{"compound": "RbPt3In5Ga", "space_group": "P3m1, trigonal", "method": "r2SCAN+rVV10", "unit cell volume [Å³]": 240.3, "number of formula units Z": 1}
{"compound": "Ba2SrZr3O9", "space_group": "P4/mmm, tetragonal", "method": "r²SCAN", "unit cell volume [Å³]": 220.0, "number of formula units Z": 1}
{"compound": "V3Ag", "space_group": "Cmmm, orthorhombic", "method": "HSE06", "unit cell volume (8 atoms) [Å³]": 113.3}
{"compound": "AuInBi", "space_group": "R-3m, rhombohedral", "method": "PBEsol", "unit cell volume (hexagonal axes, 18 atoms) [Å³]": 462.0}
{"compound": "Y4GaSb", "space_group": "C2/c, monoclinic", "method": "r²SCAN", "unit cell volume [Å³]": 684.7, "number of formula units Z": 4}
{"compound": "Li2Pt2Ga", "space_group": "Immm, orthorhombic", "method": "PET-MAD-S 1.6 (machine-learned potential)", "unit cell volume [Å³]": 159.6, "number of formula units Z": 2, "volume per atom [Å³]": 15.96}
{"compound": "Ba2Fe2O5", "space_group": "P4/mmm, tetragonal", "method": "r2SCAN-L", "remark": "not the ground state", "unit cell volume (9 atoms) [Å³]": 126.3, "volume per atom [Å³]": 14.03}
{"compound": "BiAsO4", "space_group": "I-4, tetragonal", "method": "SevenNet-0 (machine-learned potential)", "unit cell volume [Å³]": 299.4, "number of formula units Z": 2}